Computed values

According to DFT (r2SCAN), CuZnRh2Ti2 in C2/m has a volume of the conventional unit cell of 175.1 Å³ and a number of formula units Z of 2. According to DFT (r2SCAN), Fe6GaTe2 in Cmcm has a unit cell volume of 622.8 Å³ and a number of formula units Z of 4. At the AM05 level, fcc copper shows a conventional cell volume (4 atoms) of 45.07 Å³. According to r2SCAN+U+rVV10, NaNi2AlO6 in Pmm2 has a unit cell volume of 443.6 Å³ and a number of formula units Z of 4. According to PET-OMat-S (machine-learned potential), Rh3W in Pm-3m has a unit cell volume (4 atoms) of 57.51 Å³. At the r2SCAN+U level, FeCoBa2O6 in P-3m1 shows a unit cell volume of 133.1 Å³ and a number of formula units Z of 1. At the DFT (r2SCAN) level, Ta8Ba7O24 in I4/mmm shows a unit cell volume of 1078 Å³ and a number of atoms in the cell of 78. According to DFT (r2SCAN), Cs2SrSi4 in R3 has a volume of the unit cell (hexagonal axes, 84 atoms) of 2859 Å³. At the PET-OMat-S+D3(BJ) (machine-learned potential) level, PtNa2I6 in R-3 shows a volume of the conventional unit cell (hexagonal axes, Z = 3) of 901.0 Å³. According to hybrid DFT (HSE06), delafossite CuBO2 has a unit cell volume (hexagonal axes) of 89.88 Å³ and a number of atoms in the cell of 12. According to DFT-LDA, BaK3 in Fm-3m has a unit cell volume (16 atoms) of 987.8 Å³ and a volume per atom of 61.73 Å³. According to DFT (PBEsol), PdRuHf2P2 in Fdd2 has a cell volume of 829.0 Å³, a number of atoms in the cell of 48 and a volume per atom of 17.27 Å³. According to hybrid DFT (HSE06), Pd5Cu4 in I4/mmm has a conventional cell volume (Z = 2) of 247.8 Å³. At the DFT (r2SCAN) level, Y2ScCu3Ga4 in P-4m2 shows a unit cell volume (10 atoms) of 181.5 Å³ and a volume per atom of 18.15 Å³. According to PBE+U, ZnCo4O5 in I-4 has a cell volume of 245.2 Å³ and a number of atoms in the cell of 20. At the hybrid DFT (HSE06) level, ZnMg2As2 in P3m1 shows a conventional cell volume of 100.8 Å³, a number of atoms in the cell of 5 and a volume per atom of 20.15 Å³. At the DFT (PBEsol) level, InAl3NAs3 in Cm shows a cell volume of 321.4 Å³, a number of atoms in the cell of 16 and a volume per atom of 20.09 Å³. According to AM05, L10 NiPt in P4/mmm has a cell volume (2 atoms) of 25.43 Å³. At the DFT (PBEsol) level, NdCsTe2 in R-3m shows a volume of the unit cell (hexagonal axes, Z = 3) of 480.7 Å³. According to SevenNet-l3i5 (machine-learned potential), OsFeSb3As in Pm has a unit cell volume (Z = 1) of 117.7 Å³ and a volume per atom of 19.61 Å³. At the DFT (PBEsol) level, In2CuSn2 in C2/m shows a cell volume V of 228.9 Å³ and a number of formula units Z of 2. According to PET-OMat-S (machine-learned potential), cubic indium(III) nitride has a conventional cell volume (8 atoms) of 128.8 Å³. At the r2SCAN+rVV10 level, Sc5Sb4Te in I4/m shows a unit cell volume of 502.6 Å³ and a number of atoms in the cell of 20. At the DFT (PBEsol) level, Mg4CsP3 in P4/mmm shows a conventional cell volume of 196.7 Å³ and a number of atoms in the cell of 8. According to DFT (PBEsol), ZnMgCa2N2I2 in Cmm2 has a unit cell volume of 387.3 Å³ and a number of formula units Z of 2. According to r2SCAN+rVV10, HgCN2 (mercuric cyanamide) in P21/c has a unit cell volume of 240.3 Å³, a number of atoms in the cell of 16 and a volume per atom of 15.02 Å³. According to PET-OMat-S (machine-learned potential), HfNb2VN4 in P3m1 has a cell volume of 84.35 Å³ and a number of formula units Z of 1. At the MACE-MPA-0 (machine-learned potential) level, PbMgSe2 in R3m shows a cell volume V (hexagonal axes) of 306.5 Å³ and a number of formula units Z of 3. At the MACE-MPA-0 (machine-learned potential) level, InCuSi2O6 in R3 shows a cell volume V (hexagonal axes) of 307.1 Å³ and a number of atoms in the cell of 30. At the DFT (PBE) level, HfSc in Cmmm shows a volume of the conventional unit cell (4 atoms) of 92.86 Å³ and a volume per atom of 23.22 Å³. According to DFT (PBEsol), Ge6Se5 in C2/m has a unit cell volume (Z = 2) of 467.8 Å³. According to DFT (r2SCAN), Ni3Pr2Si5 in Ibam has a unit cell volume (40 atoms) of 635.2 Å³ and a volume per atom of 15.88 Å³.